Task: estimate the DFT-r2SCAN result for FeRh4Zn3 intermetallic in Pmmm.
Answer: largest spin moment within a sphere 3.44 μB

Task: estimate the DFT-r2SCAN result for Ca2TiO(PO4)2 in Cc (remark: signs depend on the cell's orientation).
Answer: Pockels coefficient (r33) -22.6 pm/V, Pockels coefficient (r13) -12.3 pm/V, Pockels coefficient (r53) -11.1 pm/V, Pockels coefficient (r11) -10.6 pm/V, Pockels coefficient (r31) -10.6 pm/V and Pockels coefficient (r51) -8.27 pm/V